compound	space group	theory	remark	result
NaInSe₂	I4₁/amd, no. 141	r2SCAN+rVV10	-	unit cell volume (16 atoms) 379.0 Å³
BeMn4Se3Te2	Imm2	SevenNet-l3i5 (machine-learned potential)	not the ground state	unit cell volume (20 atoms) 532.2 Å³; volume per atom 26.61 Å³
V₆Ni₁₁B₄C	C2/m, no. 12	DFT (PBE)	-	cell volume V 452.3 Å³; number of atoms in the cell 44; volume per atom 10.28 Å³
Li4Al2GaBSe8	C2	hybrid DFT (HSE06)	-	unit-cell volume 696.8 Å³; number of formula units Z 2; volume per atom 21.77 Å³
BeCu2GeSe4	Amm2	PET-OMAD-S (machine-learned potential)	-	unit cell volume 319.6 Å³; number of formula units Z 2
La₄MgIr	F-43m, no. 216	DFT (r2SCAN)	-	cell volume (Z = 16) 2996 Å³
B₅P₂AsBiSb	P1, no. 1	DFT (PBEsol)	-	unit cell volume 145.1 Å³; number of formula units Z 1
RbHS	P2₁/m, no. 11	DFT (r2SCAN)	-	unit cell volume 159.5 Å³; number of atoms in the cell 6
HfTiO₄	I4₁md, no. 109	PBE0	-	volume of the conventional unit cell 274.3 Å³; number of atoms in the cell 24
Cs₂HfF₆	P-3m1, no. 164	DFT (r2SCAN)	-	cell volume V (9 atoms) 175.9 Å³
TaVCo2	P21/m	MACE-MPA-0 (machine-learned potential)	-	cell volume V (8 atoms) 104.6 Å³
SO₃	Pnma, no. 62	DFT (r2SCAN)	-	cell volume (Z = 4) 183.9 Å³